formula; space group; theory; result
tetragonal TaVIr2; P4/mmm, no. 123; DFT-r2SCAN; "bare Drude plasma energy 4.96 eV; lowest plasmon frequency 14.07 eV; solar absorptivity of the opaque material 42 %; daylight transmittance of a 10 nm film 18 %; mean ε2 over 800–2500 nm (interband only, no Drude term) 31"
monoclinic HI3O8; P21/c, no. 14; r²SCAN+rVV10; "b-axis hole effective mass 1.9 m_e; mh at 16° to [100] 2.3 m_e; hole effective mass at 16° from the normal to the ab plane 6.0 m_e"
AgCdInS3; Cm; r²SCAN+rVV10; B0 62 GPa
rhombohedral Ga2Al2P3Sb; R3m, no. 160; GFN1-xTB (tight binding); lowest optical-branch frequency at the BZ center (negative for an imaginary mode) 27.88 cm-1